Computed values

Ba2EuO4 in I4/mmm
functional: r²SCAN
current spin polarisation P: 100 %

Co3Pt7 in C2/m
functional: r²SCAN
current spin polarisation P: 23 %

Cs3NaU2Te6 in C2/m
functional: r2SCAN+rVV10
current spin polarisation P: 100 %